Crystal  Space group  Functional  Result
Ba$_{3}$Sc$_{2}$Cu$_{6}$Pb$_{2}$O$_{5}$  Pmm2, No. 25  r²SCAN  conventional cell volume (Z = 1) 315.4 Å³
Sc2Mn12GaGe11  P-6m2  r²SCAN  conventional cell volume (Z = 1) 370.0 Å³
wurtzite gallium nitride  -  PBE  conventional cell volume (4 atoms) 47.45 Å³
Fr$_{2}$Ga$_{2}$Bi$_{2}$O  C2/m, No. 12  PET-MAD-S 1.6 (machine-learned potential)  conventional cell volume (Z = 2) 475.3 Å³
Co$_{10}$SiGe  Imm2, No. 44  r²SCAN  conventional cell volume (24 atoms) 262.0 Å³
BePbGe$_{2}$P$_{4}$  I$\bar{4}$, No. 82  PBEsol  conventional cell volume 337.2 Å³; number of atoms in the cell 16
TaNb$_{3}$O$_{10}$  Pm, No. 6  PBE  conventional cell volume (14 atoms) 250.3 Å³
MgZnNF  P3m1, No. 156  PBE  conventional cell volume (4 atoms) 57.28 Å³; volume per atom 14.32 Å³
La5Ag4Al  P4/mmm  PET-OMat-S (machine-learned potential)  conventional cell volume 279.8 Å³; number of atoms in the cell 10
MnHfN2  Pna21  r²SCAN  conventional cell volume (16 atoms) 219.8 Å³
Zr$_{3}$Ge$_{3}$N$_{8}$  Imm2, No. 44  PBE  conventional cell volume 350.2 Å³; number of formula units Z 2
LaAu$_{5}$  P6/mmm, No. 191  r²SCAN  conventional cell volume (Z = 1) 126.6 Å³; volume per atom 21.09 Å³
NbMnFe$_{4}$  P$\bar{6}$m2, No. 187  PBE  conventional cell volume (Z = 2) 152.5 Å³
SrLa2Te4  Imma  r2SCAN+rVV10  conventional cell volume (28 atoms) 1119 Å³
Ta$_{2}$AsPO$_{10}$  P$\bar{4}$m2, No. 115  SevenNet-0 (machine-learned potential)  conventional cell volume (14 atoms) 178.8 Å³; volume per atom 12.77 Å³
LaRhSn  P$\bar{6}$2m, No. 189  r²SCAN  conventional cell volume 207.3 Å³; number of formula units Z 3; volume per atom 23.03 Å³
LiSrAgTe$_{2}$  P2/m, No. 10  r2SCAN+rVV10  conventional cell volume (10 atoms) 286.1 Å³; volume per atom 28.61 Å³
PtRuNi$_{2}$Si$_{4}$  Pm, No. 6  PBE  conventional cell volume 107.5 Å³; number of atoms in the cell 8
Sr$_{2}$AuSb  Fm$\bar{3}$m, No. 225  r²SCAN  conventional cell volume 490.9 Å³; number of formula units Z 4
ZrNiCuIn  F$\bar{4}$3m, No. 216  HSE06  conventional cell volume 253.7 Å³; number of atoms in the cell 16
CaCu2Al3  P6/mmm  r²SCAN  conventional cell volume (Z = 1) 101.6 Å³
GaHf$_{6}$N$_{3}$  P2$_{1}$/m, No. 11  r²SCAN  conventional cell volume (Z = 2) 305.8 Å³; volume per atom 15.29 Å³
CaZrNP  R3m, No. 160  PET-OMAD-S (machine-learned potential)  conventional cell volume (hexagonal axes) 196.5 Å³; number of formula units Z 3
Li$_{2}$Y$_{2}$Ge$_{2}$Mo$_{9}$O$_{24}$  R$\bar{3}$m, No. 166  r2SCAN+rVV10  conventional cell volume (hexagonal axes, 234 atoms) 2855 Å³; volume per atom 12.20 Å³
Si$_{2}$GeSn  P$\bar{4}$m2, No. 115  PBEsol  conventional cell volume 96.03 Å³; number of atoms in the cell 4
SrLiP  P6$_{3}$/mmc, No. 194  PBEsol  conventional cell volume (Z = 2) 129.4 Å³
cesium hexafluoroiodate(V) (CsIF$_{6}$)  R$\bar{3}$, No. 148  MS1  conventional cell volume (hexagonal axes) 480.0 Å³; number of atoms in the cell 24
TiGeO$_{4}$  Cmmm, No. 65  HSE06  conventional cell volume 117.7 Å³; number of formula units Z 2
Cu$_{3}$SbSe$_{4}$  Pmm2, No. 25  PET-OMat-S (machine-learned potential)  conventional cell volume 187.5 Å³; number of formula units Z 1; volume per atom 23.44 Å³
FeCo$_{2}$MoO$_{6}$  R3, No. 146  PBE+U  conventional cell volume (hexagonal axes) 321.6 Å³; number of atoms in the cell 30; volume per atom 10.72 Å³
PbLa$_{2}$HfO$_{6}$  P2$_{1}$/c, No. 14  LDA  conventional cell volume (Z = 2) 298.2 Å³
NdAsO3  Pnma  r²SCAN  conventional cell volume (20 atoms) 306.4 Å³